First-principles data

## Sr2RhTaO6 (space group I4/m), electrons
r2SCAN + SOC results
900 K Seebeck coefficient when doped to 1e+18 carriers per cubic centimeter: -695 μV K⁻¹
900 K Seebeck coefficient when doped to 1e+19 carriers per cubic centimeter: -498 μV K⁻¹
900 K Seebeck coefficient when doped to 1e+20 carriers per cubic centimeter: -303 μV K⁻¹
900 K Seebeck coefficient when doped to 1e+21 carriers per cubic centimeter: -134 μV K⁻¹

## orthorhombic sodium aluminum hydroxycarbonate (space group Imma), p-type carriers
r2SCAN + SOC results
remark: The holes are so heavy that they may hop rather than move in bands, which the calculation assumes
900 K Seebeck coefficient when doped to 1e+18 carriers per cubic centimeter: 831 μV K⁻¹
900 K Seebeck coefficient when doped to 1e+19 carriers per cubic centimeter: 633 μV K⁻¹
900 K Seebeck coefficient when doped to 1e+20 carriers per cubic centimeter: 434 μV K⁻¹
900 K Seebeck coefficient when doped to 1e+21 carriers per cubic centimeter: 234 μV K⁻¹

## AgAlS2 (space group R-3m), holes
r2SCAN + SOC results
900 K Seebeck coefficient when doped to 1e+18 carriers per cubic centimeter: 766 μV K⁻¹
900 K Seebeck coefficient when doped to 1e+19 carriers per cubic centimeter: 568 μV K⁻¹
900 K Seebeck coefficient when doped to 1e+20 carriers per cubic centimeter: 370 μV K⁻¹
900 K Seebeck coefficient when doped to 1e+21 carriers per cubic centimeter: 184 μV K⁻¹

## SnPO3F (space group P21/c), electrons
r2SCAN + SOC results
900 K Seebeck coefficient when doped to 1e+18 carriers per cubic centimeter: -588 μV K⁻¹
900 K Seebeck coefficient when doped to 1e+19 carriers per cubic centimeter: -391 μV K⁻¹
900 K Seebeck coefficient when doped to 1e+20 carriers per cubic centimeter: -202 μV K⁻¹
900 K Seebeck coefficient when doped to 1e+21 carriers per cubic centimeter: -62 μV K⁻¹

## orthorhombic PdAg₂O₂ (space group Immm), p-type carriers
r2SCAN + SOC results
remark: The undoped crystal's own electrons and holes change the coefficient by 10 μV/K or more up to 10¹⁸ per cm³ at 300 K, up to 10²⁰ at 600 K and up to 10²⁰ at 900 K, and the second set's often at heavier doping and lower temperature too. Those values, of which some even have their sign reversed, hang on the gap, and on giving electrons and holes the same relaxation time. r2SCAN usually makes a gap too narrow. HSE06 gives these bands a gap of 1.10 eV
900 K Seebeck coefficient when doped to 1e+18 carriers per cubic centimeter: -63 μV K⁻¹
900 K Seebeck coefficient when doped to 1e+19 carriers per cubic centimeter: -40 μV K⁻¹
900 K Seebeck coefficient when doped to 1e+20 carriers per cubic centimeter: 154 μV K⁻¹
900 K Seebeck coefficient when doped to 1e+21 carriers per cubic centimeter: 178 μV K⁻¹

## monoclinic dirubidium carbonate (space group P2₁/c), electron carriers
r2SCAN + SOC results
900 K Seebeck coefficient when doped to 1e+18 carriers per cubic centimeter: -565 μV K⁻¹
900 K Seebeck coefficient when doped to 1e+19 carriers per cubic centimeter: -368 μV K⁻¹
900 K Seebeck coefficient when doped to 1e+20 carriers per cubic centimeter: -182 μV K⁻¹

## monoclinic caesium trivanadate (space group P2₁/m), electron carriers
r2SCAN + SOC results
900 K Seebeck coefficient when doped to 1e+18 carriers per cubic centimeter: -736 μV K⁻¹
900 K Seebeck coefficient when doped to 1e+19 carriers per cubic centimeter: -537 μV K⁻¹
900 K Seebeck coefficient when doped to 1e+20 carriers per cubic centimeter: -339 μV K⁻¹
900 K Seebeck coefficient when doped to 1e+21 carriers per cubic centimeter: -141 μV K⁻¹

## monoclinic bismuth disulfide (space group C2/m), electron carriers
r2SCAN + SOC results
remark: The undoped crystal's own electrons and holes change the coefficient by 10 μV/K or more up to 10¹⁸ per cm³ at 900 K, and the second set's often at heavier doping and lower temperature too. Those values hang on the gap, and on giving electrons and holes the same relaxation time. r2SCAN usually makes a gap too narrow. HSE06 gives these bands a gap of 1.47 eV
900 K Seebeck coefficient when doped to 1e+18 carriers per cubic centimeter: -545 μV K⁻¹
900 K Seebeck coefficient when doped to 1e+19 carriers per cubic centimeter: -451 μV K⁻¹
900 K Seebeck coefficient when doped to 1e+20 carriers per cubic centimeter: -257 μV K⁻¹
900 K Seebeck coefficient when doped to 1e+21 carriers per cubic centimeter: -87 μV K⁻¹

## Ba2YInSe5 (space group Cmc21), holes
HSE06 + SOC results
900 K Seebeck coefficient when doped to 1e+18 carriers per cubic centimeter: 664 μV K⁻¹
900 K Seebeck coefficient when doped to 1e+19 carriers per cubic centimeter: 467 μV K⁻¹
900 K Seebeck coefficient when doped to 1e+20 carriers per cubic centimeter: 274 μV K⁻¹
900 K Seebeck coefficient when doped to 1e+21 carriers per cubic centimeter: 107 μV K⁻¹

## rhombohedral SnLa₃O₆ (space group R3̄), p-type carriers
HSE06 + SOC results
remark: The holes are so heavy that they may hop rather than move in bands, which the calculation assumes
900 K Seebeck coefficient when doped to 1e+18 carriers per cubic centimeter: 750 μV K⁻¹
900 K Seebeck coefficient when doped to 1e+19 carriers per cubic centimeter: 551 μV K⁻¹
900 K Seebeck coefficient when doped to 1e+20 carriers per cubic centimeter: 351 μV K⁻¹
900 K Seebeck coefficient when doped to 1e+21 carriers per cubic centimeter: 139 μV K⁻¹

## monoclinic PdNi₃TiZrHfAs₄ (space group Pm), electron carriers
HSE06 + SOC results
900 K Seebeck coefficient when doped to 1e+18 carriers per cubic centimeter: -13 μV K⁻¹
900 K Seebeck coefficient when doped to 1e+19 carriers per cubic centimeter: -14 μV K⁻¹
900 K Seebeck coefficient when doped to 1e+20 carriers per cubic centimeter: -23 μV K⁻¹
900 K Seebeck coefficient when doped to 1e+21 carriers per cubic centimeter: -73 μV K⁻¹

## monoclinic AgAs₂ (space group P2₁/c), electron carriers
HSE06 + SOC results
900 K Seebeck coefficient when doped to 1e+18 carriers per cubic centimeter: -579 μV K⁻¹
900 K Seebeck coefficient when doped to 1e+19 carriers per cubic centimeter: -468 μV K⁻¹
900 K Seebeck coefficient when doped to 1e+20 carriers per cubic centimeter: -278 μV K⁻¹
900 K Seebeck coefficient when doped to 1e+21 carriers per cubic centimeter: -113 μV K⁻¹

## monoclinic AuAgP₃ (space group C2/m), electron carriers
r2SCAN + SOC results
remark: The undoped crystal's own electrons and holes change the coefficient by 10 μV/K or more up to 10¹⁸ per cm³ at 300 K, up to 10¹⁹ at 600 K and up to 10¹⁹ at 900 K, and the second set's often at heavier doping and lower temperature too. Those values hang on the gap, and on giving electrons and holes the same relaxation time. r2SCAN usually makes a gap too narrow. HSE06 gives these bands a gap of 0.56 eV
900 K Seebeck coefficient when doped to 1e+18 carriers per cubic centimeter: -93 μV K⁻¹
900 K Seebeck coefficient when doped to 1e+19 carriers per cubic centimeter: -155 μV K⁻¹
900 K Seebeck coefficient when doped to 1e+20 carriers per cubic centimeter: -150 μV K⁻¹

## Ru2SbAs3 (space group Pm), holes
HSE06 + SOC results
900 K Seebeck coefficient when doped to 1e+18 carriers per cubic centimeter: 242 μV K⁻¹
900 K Seebeck coefficient when doped to 1e+19 carriers per cubic centimeter: 439 μV K⁻¹
900 K Seebeck coefficient when doped to 1e+20 carriers per cubic centimeter: 287 μV K⁻¹
900 K Seebeck coefficient when doped to 1e+21 carriers per cubic centimeter: 140 μV K⁻¹

## orthorhombic Ge₅Te₄S (space group Imm2), p-type carriers
HSE06 + SOC results
900 K Seebeck coefficient when doped to 1e+18 carriers per cubic centimeter: 174 μV K⁻¹
900 K Seebeck coefficient when doped to 1e+19 carriers per cubic centimeter: 329 μV K⁻¹
900 K Seebeck coefficient when doped to 1e+20 carriers per cubic centimeter: 219 μV K⁻¹
900 K Seebeck coefficient when doped to 1e+21 carriers per cubic centimeter: 99 μV K⁻¹

## tetragonal BiLaO₂Te (space group I4mm), p-type carriers
HSE06 + SOC results
900 K Seebeck coefficient when doped to 1e+18 carriers per cubic centimeter: 605 μV K⁻¹
900 K Seebeck coefficient when doped to 1e+19 carriers per cubic centimeter: 571 μV K⁻¹
900 K Seebeck coefficient when doped to 1e+20 carriers per cubic centimeter: 375 μV K⁻¹
900 K Seebeck coefficient when doped to 1e+21 carriers per cubic centimeter: 178 μV K⁻¹

## trigonal mercury dibromide (space group P3̄m1), p-type carriers
HSE06 + SOC results
900 K Seebeck coefficient when doped to 1e+18 carriers per cubic centimeter: 832 μV K⁻¹
900 K Seebeck coefficient when doped to 1e+19 carriers per cubic centimeter: 634 μV K⁻¹
900 K Seebeck coefficient when doped to 1e+20 carriers per cubic centimeter: 437 μV K⁻¹
900 K Seebeck coefficient when doped to 1e+21 carriers per cubic centimeter: 250 μV K⁻¹

## NbCl4 (space group C2/m), electrons
r2SCAN + SOC results
remark: The undoped crystal's own electrons and holes change the coefficient by 10 μV/K or more up to 10¹⁸ per cm³ at 900 K, and the second set's often at heavier doping and lower temperature too. Those values hang on the gap, and on giving electrons and holes the same relaxation time. r2SCAN usually makes a gap too narrow. HSE06 gives these bands a gap of 2.02 eV
900 K Seebeck coefficient when doped to 1e+18 carriers per cubic centimeter: -698 μV K⁻¹
900 K Seebeck coefficient when doped to 1e+19 carriers per cubic centimeter: -549 μV K⁻¹
900 K Seebeck coefficient when doped to 1e+20 carriers per cubic centimeter: -351 μV K⁻¹
900 K Seebeck coefficient when doped to 1e+21 carriers per cubic centimeter: -154 μV K⁻¹

## ZrGeTe4 (space group Cmc21), electrons
r2SCAN + SOC results
remark: The undoped crystal's own electrons and holes change the coefficient by 10 μV/K or more up to 10¹⁹ per cm³ at 600 K and up to 10¹⁹ at 900 K, and the second set's often at heavier doping and lower temperature too. Those values hang on the gap, and on giving electrons and holes the same relaxation time. r2SCAN usually makes a gap too narrow. HSE06 gives these bands a gap of 0.62 eV
900 K Seebeck coefficient when doped to 1e+18 carriers per cubic centimeter: -48 μV K⁻¹
900 K Seebeck coefficient when doped to 1e+19 carriers per cubic centimeter: -198 μV K⁻¹
900 K Seebeck coefficient when doped to 1e+20 carriers per cubic centimeter: -245 μV K⁻¹
900 K Seebeck coefficient when doped to 1e+21 carriers per cubic centimeter: -92 μV K⁻¹

## tetragonal Al₂Te₅ (space group I4/m), p-type carriers
HSE06 + SOC results
900 K Seebeck coefficient when doped to 1e+18 carriers per cubic centimeter: 739 μV K⁻¹
900 K Seebeck coefficient when doped to 1e+19 carriers per cubic centimeter: 541 μV K⁻¹
900 K Seebeck coefficient when doped to 1e+20 carriers per cubic centimeter: 343 μV K⁻¹
900 K Seebeck coefficient when doped to 1e+21 carriers per cubic centimeter: 146 μV K⁻¹

## α-hexacelsian (barium aluminum silicate), p-type carriers
r2SCAN + SOC results
remark: The holes are so heavy that they may hop rather than move in bands, which the calculation assumes
900 K Seebeck coefficient when doped to 1e+18 carriers per cubic centimeter: 908 μV K⁻¹
900 K Seebeck coefficient when doped to 1e+19 carriers per cubic centimeter: 710 μV K⁻¹
900 K Seebeck coefficient when doped to 1e+20 carriers per cubic centimeter: 512 μV K⁻¹
900 K Seebeck coefficient when doped to 1e+21 carriers per cubic centimeter: 314 μV K⁻¹

## orthorhombic Ba₂Ge (space group Pnma), electron carriers
r2SCAN + SOC results
remark: The undoped crystal's own electrons and holes change the coefficient by 10 μV/K or more up to 10¹⁸ per cm³ at 300 K, up to 10¹⁹ at 600 K and up to 10²⁰ at 900 K, and the second set's often at heavier doping and lower temperature too. Those values hang on the gap, and on giving electrons and holes the same relaxation time. r2SCAN usually makes a gap too narrow. HSE06 gives these bands a gap of 0.33 eV
900 K Seebeck coefficient when doped to 1e+19 carriers per cubic centimeter: -90 μV K⁻¹
900 K Seebeck coefficient when doped to 1e+20 carriers per cubic centimeter: -157 μV K⁻¹
900 K Seebeck coefficient when doped to 1e+21 carriers per cubic centimeter: -84 μV K⁻¹

## NaCl-type dysprosium monoarsenide, electron carriers
r2SCAN + SOC results
remark: The undoped crystal's own electrons and holes change the coefficient by 10 μV/K or more up to 10²⁰ per cm³ at 300 K, up to 10²¹ at 600 K and up to 10²¹ at 900 K, and the second set's often at heavier doping and lower temperature too. Those values hang on the overlap, and on giving electrons and holes the same relaxation time. r2SCAN can close a real gap. In the DFT code and without spin-orbit coupling, HSE06 gives these bands no gap
900 K Seebeck coefficient when doped to 1e+18 carriers per cubic centimeter: -19 μV K⁻¹
900 K Seebeck coefficient when doped to 1e+19 carriers per cubic centimeter: -19 μV K⁻¹
900 K Seebeck coefficient when doped to 1e+20 carriers per cubic centimeter: -22 μV K⁻¹
900 K Seebeck coefficient when doped to 1e+21 carriers per cubic centimeter: -36 μV K⁻¹

## rhombohedral ULa₆O₁₂ (space group R3̄), p-type carriers
r2SCAN + SOC results
remark: The holes are so heavy that they may hop rather than move in bands, which the calculation assumes
900 K Seebeck coefficient when doped to 1e+18 carriers per cubic centimeter: 854 μV K⁻¹
900 K Seebeck coefficient when doped to 1e+19 carriers per cubic centimeter: 655 μV K⁻¹
900 K Seebeck coefficient when doped to 1e+20 carriers per cubic centimeter: 456 μV K⁻¹
900 K Seebeck coefficient when doped to 1e+21 carriers per cubic centimeter: 256 μV K⁻¹

## tetragonal cuprous azide (space group I4₁/amd), electron carriers
r2SCAN + SOC results
remark: The undoped crystal's own electrons and holes change the coefficient by 10 μV/K or more up to 10¹⁸ per cm³ at 900 K, and the second set's often at heavier doping and lower temperature too. Those values hang on the gap, and on giving electrons and holes the same relaxation time. r2SCAN usually makes a gap too narrow. HSE06 gives these bands a gap of 2.03 eV
900 K Seebeck coefficient when doped to 1e+18 carriers per cubic centimeter: -644 μV K⁻¹
900 K Seebeck coefficient when doped to 1e+19 carriers per cubic centimeter: -536 μV K⁻¹
900 K Seebeck coefficient when doped to 1e+20 carriers per cubic centimeter: -344 μV K⁻¹
900 K Seebeck coefficient when doped to 1e+21 carriers per cubic centimeter: -168 μV K⁻¹

## tetragonal Ag₂SrBaSe₂F₂ (space group P4mm), electron carriers
HSE06 + SOC results
900 K Seebeck coefficient when doped to 1e+18 carriers per cubic centimeter: -491 μV K⁻¹
900 K Seebeck coefficient when doped to 1e+19 carriers per cubic centimeter: -296 μV K⁻¹
900 K Seebeck coefficient when doped to 1e+20 carriers per cubic centimeter: -125 μV K⁻¹

## tetragonal SrGeO₄H₂ (space group I4̄2d), p-type carriers
r2SCAN + SOC results
remark: The holes are so heavy that they may hop rather than move in bands, which the calculation assumes
900 K Seebeck coefficient when doped to 1e+18 carriers per cubic centimeter: 880 μV K⁻¹
900 K Seebeck coefficient when doped to 1e+19 carriers per cubic centimeter: 682 μV K⁻¹
900 K Seebeck coefficient when doped to 1e+20 carriers per cubic centimeter: 484 μV K⁻¹
900 K Seebeck coefficient when doped to 1e+21 carriers per cubic centimeter: 285 μV K⁻¹

## β-cryolite (trisodium hexafluoroaluminate) (space group Immm), electron carriers
HSE06 + SOC results
900 K Seebeck coefficient when doped to 1e+18 carriers per cubic centimeter: -568 μV K⁻¹
900 K Seebeck coefficient when doped to 1e+19 carriers per cubic centimeter: -371 μV K⁻¹
900 K Seebeck coefficient when doped to 1e+20 carriers per cubic centimeter: -184 μV K⁻¹

## defect chalcopyrite zinc selenogallate, electron carriers
HSE06 + SOC results
900 K Seebeck coefficient when doped to 1e+18 carriers per cubic centimeter: -420 μV K⁻¹
900 K Seebeck coefficient when doped to 1e+19 carriers per cubic centimeter: -232 μV K⁻¹
900 K Seebeck coefficient when doped to 1e+20 carriers per cubic centimeter: -105 μV K⁻¹

## monoclinic rhodium bromide (space group C2/m), electron carriers
HSE06 + SOC results
900 K Seebeck coefficient when doped to 1e+18 carriers per cubic centimeter: -814 μV K⁻¹
900 K Seebeck coefficient when doped to 1e+19 carriers per cubic centimeter: -616 μV K⁻¹
900 K Seebeck coefficient when doped to 1e+20 carriers per cubic centimeter: -419 μV K⁻¹
900 K Seebeck coefficient when doped to 1e+21 carriers per cubic centimeter: -227 μV K⁻¹

## In2TeS2 (space group I41md), electrons
HSE06 + SOC results
900 K Seebeck coefficient when doped to 1e+18 carriers per cubic centimeter: -463 μV K⁻¹
900 K Seebeck coefficient when doped to 1e+19 carriers per cubic centimeter: -270 μV K⁻¹
900 K Seebeck coefficient when doped to 1e+20 carriers per cubic centimeter: -111 μV K⁻¹

## cubic PbMgLi₂ (space group Fm3̄m), p-type carriers
r2SCAN + SOC results
remark: The undoped crystal's own electrons and holes change the coefficient by 10 μV/K or more up to 10²¹ per cm³ at 300 K, up to 10²¹ at 600 K and up to 10²¹ at 900 K, and the second set's often at heavier doping and lower temperature too. Those values hang on the overlap, and on giving electrons and holes the same relaxation time. r2SCAN can close a real gap. HSE06 gives these bands no gap
900 K Seebeck coefficient when doped to 1e+18 carriers per cubic centimeter: 4 μV K⁻¹
900 K Seebeck coefficient when doped to 1e+19 carriers per cubic centimeter: 4 μV K⁻¹
900 K Seebeck coefficient when doped to 1e+20 carriers per cubic centimeter: 4 μV K⁻¹
900 K Seebeck coefficient when doped to 1e+21 carriers per cubic centimeter: 4 μV K⁻¹